Simulation summary

Crystal & Symmetry & Functional & Result \\
\hline
Mg2MnSc3S8 & C2/m & r2SCAN & elastic stiffness constant C11 112 GPa; elastic stiffness constant C12 54.4 GPa; elastic stiffness constant C13 49.2 GPa; elastic stiffness constant C22 121 GPa; elastic stiffness constant C23 47.7 GPa; elastic stiffness constant C33 128 GPa \\
Cs₂MoO₂S₂ & P2₁/c & r2SCAN+rVV10 & elastic stiffness constant C44 11.0 GPa; elastic stiffness constant C55 5.9 GPa; elastic stiffness constant C66 7.5 GPa; elastic stiffness constant C15 -1.6 GPa; elastic stiffness constant C25 -1.4 GPa; elastic stiffness constant C35 -2.4 GPa \\